Calculated properties

formula, space group, method, unit cell volume (hexagonal axes) [Å³], number of formula units Z
TaV3N4, R-3m, r2SCAN+rVV10, 220.5, 3